Simulation summary

- Zr$_{2}$N [No. 136]: r²SCAN magnetic moment per formula unit 0.00 μB
- Fe3ScO6 [Ia-3]: r²SCAN total magnetic moment 0.00 μB/formula unit
- Bi$_{2}$PtCa$_{6}$ [No. 189]: r²SCAN+rVV10 total spin moment 0.76 μB per formula unit
- PtMn$_{3}$ [No. 115]: WC magnetic moment 0.00 μB/formula unit